DFT results

With r2SCAN, we obtain for a (321)-oriented surface of cubic triiron silicide (Fe3Si) in No. 223 a surface energy of 2.25 J/m².
Calculations on the rhombohedral Ba3Y4O9(11-26) surface in No. 146 with PBEsol yield a surface energy of 1.03 J/m².
Calculations on the tetragonal Zn2OS(110) surface in No. 122 (top layer Zn, then OS) with r2SCAN yield a surface energy of 0.71 J/m².
Calculations on the tetragonal SrCaTi2O6(100) surface in No. 121 (10.8 Å film) with rigid-ion Morse (force field) yield a surface energy of 1.58 J/m².